First-principles data

Compound  Space group  Functional  Lowest optical phonon at the zone centre (negative if imaginary) [cm⁻¹]
LaYAgZn  F-43m  PET-MAD-S 1.6 (machine-learned potential)  74.91
MgHg<sub>6</sub>Se<sub>5</sub>Te<sub>2</sub>  R3m  PBEsol  13.52